Computed values

KAlS2 (space group C2/c), neutral S vacancy, 32-atom cell, from the pure elements by HSE06 (remark: doubtful: it includes the strain energy of another functional's geometry) -> defect formation energy 3.61 eV
CaAl2O(BO3)2 (space group #167), neutral Al vacancy, Al-rich conditions by r²SCAN -> defect formation energy 12.38 eV
Y5Mg8Cu5 (space group Pmma), neutral Cu vacancy, site 2e at 0.25 0 0.78, Cu-rich by r²SCAN -> defect formation energy 0.77 eV
CaPbHf2O6 (space group #44), neutral Ca on the Pb site, 40 atoms per supercell, pure elements as reference by r²SCAN+rVV10 -> defect formation energy -4.35 eV
Na2PdO3 (space group C2/m), neutral Pd vacancy, 36-atom cell, from the pure elements by r²SCAN+D3(BJ)-ATM -> defect formation energy 6.41 eV
CsCl-type TiRu, neutral Ru vacancy, Ru-rich conditions by r²SCAN -> defect formation energy 2.92 eV
WSnS4 (space group P-3m1), neutral S-on-W antisite, 48-atom cell, from the pure elements by rVV10 (remark: doubtful) -> defect formation energy 4.78 eV
Hf5MoN6 (space group #12), neutral Hf vacancy, Hf-rich conditions by r²SCAN -> defect formation energy 0.40 eV
TaMo4S10 (space group #8), neutral S vacancy (site 6 of 10), 30 atoms per supercell, pure elements as reference by r²SCAN+SOC (remark: doubtful: it includes the strain energy of another functional's geometry) -> defect formation energy 2.98 eV
double perovskite Ba2ZnUO6, neutral Zn on the Ba site, 30 atoms per supercell, pure elements as reference by PBEsol -> defect formation energy 4.82 eV
PtNi3Zn4 (space group Pmmm), neutral H interstitial, 32-atom cell, from the pure elements by PBEsol -> defect formation energy 0.28 eV
Sc3RuCo2Ga3 (space group #157), neutral Ru on the Ga site, 27 atoms per supercell, pure elements as reference by r²SCAN+rVV10 (remark: doubtful: it includes the strain energy of another functional's geometry) -> defect formation energy 1.42 eV
Ru4Zn2GaGe (space group #123), neutral Ge vacancy, 32 atoms per supercell, pure elements as reference by PBEsol -> defect formation energy 4.28 eV
ordered CdS0.25Se0.625Te0.125 (space group #8), neutral Se vacancy (site 5 of 5), 32 atoms per supercell, pure elements as reference by LDA (remark: doubtful: it includes the strain energy of another functional's geometry) -> defect formation energy 3.14 eV
SrIrIn2Ga2 (space group #51), neutral Ir interstitial, 24 atoms per supercell, pure elements as reference by BLYP (remark: doubtful: it includes the strain energy of another functional's geometry) -> defect formation energy 1.27 eV
LaRh2P2 (space group #154), neutral La vacancy, 30 atoms per supercell, pure elements as reference by PET-MAD-S 1.6 (machine-learned potential) -> defect formation energy 3.97 eV
MgScPd6 (space group P4/mmm), neutral Sc-on-Mg antisite, 32-atom cell, from the pure elements by SevenNet-0 (machine-learned potential) -> defect formation energy -1.62 eV
La3InO3 (space group #12), neutral In vacancy, 28 atoms per supercell, pure elements as reference by SevenNet-0 (machine-learned potential) -> defect formation energy 0.98 eV
Ti2NbRu6Al3 (space group P-3m1), neutral Nb-on-Ru antisite (next to 4 Al, 3 Nb and 1 Ti), 36-atom cell, from the pure elements by HSE06 (remark: doubtful: it includes the strain energy of another functional's geometry) -> defect formation energy 1.74 eV
WMo3Se8 (space group P-6m2), neutral Se vacancy, Se-rich by HSE06+D3 -> defect formation energy 3.40 eV
AuGeP2 (space group #122), neutral P vacancy, 32 atoms per supercell, pure elements as reference by HSE06 (remark: doubtful: it includes the strain energy of another functional's geometry) -> defect formation energy 1.17 eV
BaSb2 (space group #11), neutral Sb vacancy, Wyckoff 2e, x = 0.45, y = 0.25, z = 0.9, antimony-rich growth conditions by r²SCAN+rVV10 -> defect formation energy 0.72 eV
HfTe3 (space group #11), neutral Hf vacancy, Hf-rich conditions by r²SCAN+rVV10 -> defect formation energy 4.50 eV
ordered AlTeCl0.5Br0.5 (space group #8), neutral Cl vacancy, 36 atoms per supercell, pure elements as reference by LDA (remark: doubtful: it includes the strain energy of another functional's geometry) -> defect formation energy 3.57 eV
EuHgSn (space group #186), neutral Sn vacancy, Sn-rich conditions by r²SCAN -> defect formation energy 1.51 eV
Sr2NiSi3 (space group Pmm2), neutral Si-on-Ni antisite, 24-atom cell, from the pure elements by MACE-MPA-0 (machine-learned potential) -> defect formation energy 0.35 eV
TaVO4 (space group #13), neutral O vacancy, 4g (0.22, 0.12, 0.58), oxygen-rich growth by r²SCAN+U -> defect formation energy 6.25 eV
AgCu3 (space group #123), neutral Cu vacancy (next to 12 Cu), 32-atom supercell, Cu-rich conditions by r²SCAN -> defect formation energy 1.07 eV
SrCaCuGe2Si (space group #69), neutral Ge interstitial, 24 atoms per supercell, pure elements as reference by AM05 (remark: doubtful: it includes the strain energy of another functional's geometry) -> defect formation energy 1.37 eV
In2AlN3 (space group Cm), neutral N vacancy (site 2 of 6), 36-atom cell, from the pure elements by SevenNet-0 (machine-learned potential) -> defect formation energy 2.65 eV
TiMnO4 (space group P21/c), neutral Ti vacancy, 36-atom cell, from the pure elements by HSE06 (remark: doubtful: it includes the strain energy of another functional's geometry) -> defect formation energy 16.97 eV
Sc8Si3Te4Se (space group #166), neutral Te vacancy (site 1 of 2), 32 atoms per supercell, pure elements as reference by r²SCAN -> defect formation energy 3.82 eV